Calculated properties

- ordered In0.2Ga0.6Al0.2Sb0.2As0.8 (space group No. 8): GGA-PBEsol formation energy per atom -0.24 eV per atom